DFT results

Task: estimate the r²SCAN result for Li2AgSb (F-43m).
Answer: energy above hull (E_hull) 0.0 meV/atom, E_coh per atom 2.65 eV atom⁻¹, ρ 5.59 g cm⁻³ and formation enthalpy with spin-orbit coupling -0.504 eV atom⁻¹